Within r2SCAN+U+rVV10 shifted to the HSE06 gap, RbMnI2Cl in #123 is found to have a refractive index for 589 nm light polarised normal to the c axis of 2.07 and an index of refraction along c at a wavelength of 589 nm of 1.93. Within r2SCAN shifted to the HSE06 gap, KHgRu2O8 in P-1 is found to have a RI at 589 nm (vibration direction 27° from a) of 0.97, a refractive index at 589 nm for light polarized at 54° to b of 1.83 and a refractive index at 589 nm nearly normal to the ab plane of 2.02.